Calculated properties

- orthorhombic Ga2InNi (Cmcm, No. 63): r2SCAN meta-GGA CIELAB lightness L* 86, CIE a* -2, CIELAB yellow-blue coordinate b* 3, colour coordinate C* (CIELAB) 3
- tetragonal B2V3 (P4/mbm, No. 127): r2SCAN meta-GGA CIELAB lightness L* 77, CIE a* 2, CIELAB yellow-blue coordinate b* 1, colour coordinate C* (CIELAB) 2
- orthorhombic PrRe4Si2 (Cmmm, No. 65): r2SCAN meta-GGA CIELAB lightness L* 71, CIE a* 1, CIELAB yellow-blue coordinate b* -5, colour coordinate C* (CIELAB) 5
- CuAuIn (Imma): r2SCAN meta-GGA CIELAB lightness L* 85, CIE a* 2, CIELAB yellow-blue coordinate b* 2, colour coordinate C* (CIELAB) 3
- orthorhombic Ca6GeIn5 (Cmmm, No. 65): r2SCAN meta-GGA CIELAB lightness L* 82, CIE a* 5, CIELAB yellow-blue coordinate b* 6, colour coordinate C* (CIELAB) 8
- tetragonal FeV4W (P4/mmm, No. 123): r2SCAN meta-GGA CIELAB lightness L* 81, CIE a* 1, CIELAB yellow-blue coordinate b* 3, colour coordinate C* (CIELAB) 3
- hexagonal Al5Mg3Sr4 (P63/mmc, No. 194): r2SCAN meta-GGA CIELAB lightness L* 84, CIE a* -1, CIELAB yellow-blue coordinate b* 3, colour coordinate C* (CIELAB) 3
- HfZrMoRh (P4mm): r2SCAN meta-GGA CIELAB lightness L* 78, CIE a* 4, CIELAB yellow-blue coordinate b* 3, colour coordinate C* (CIELAB) 5
- cubic HoPt2 (Fd-3m, No. 227): r2SCAN meta-GGA CIELAB lightness L* 82, CIE a* -6, CIELAB yellow-blue coordinate b* -4, colour coordinate C* (CIELAB) 7
- hexagonal InSn3Zr5 (P63/mcm, No. 193): r2SCAN meta-GGA CIELAB lightness L* 75, CIE a* 2, CIELAB yellow-blue coordinate b* 4, colour coordinate C* (CIELAB) 4
- cubic AgPd2Y (Fm-3m, No. 225): r2SCAN meta-GGA CIELAB lightness L* 67, CIE a* 6, CIELAB yellow-blue coordinate b* -2, colour coordinate C* (CIELAB) 6
- SrPd4SnAs2 (P4/mmm): r2SCAN meta-GGA CIELAB lightness L* 77, CIE a* 5, CIELAB yellow-blue coordinate b* 12, colour coordinate C* (CIELAB) 14
- monoclinic Ba2CaSe4Y (P2/m, No. 10): r2SCAN+rVV10 CIELAB lightness L* 39, CIE a* -3, CIELAB yellow-blue coordinate b* -13, colour coordinate C* (CIELAB) 13
- hexagonal BaHfSe3 (P63/mmc, No. 194): r2SCAN+rVV10 CIELAB lightness L* 59, CIE a* -1, CIELAB yellow-blue coordinate b* -8, colour coordinate C* (CIELAB) 8
- Au6In2Sb (P-3m1): r2SCAN meta-GGA CIELAB lightness L* 88, CIE a* 0.00, CIELAB yellow-blue coordinate b* -2, colour coordinate C* (CIELAB) 2
- orthorhombic AgF4Ni (Cmmm, No. 65): r2SCAN+U CIELAB lightness L* 38, CIE a* -3, CIELAB yellow-blue coordinate b* 2, colour coordinate C* (CIELAB) 4